Calculated properties

Bi4In3Sn (C2/m)
functional: r²SCAN+rVV10
hyperbolic bandwidth: 0.00 eV
⟨ε2^inter⟩ (800–2500 nm): 74

AgAl4PtSr2 (Amm2)
functional: r²SCAN
hyperbolic bandwidth: 0.00 eV
⟨ε2^inter⟩ (800–2500 nm): 30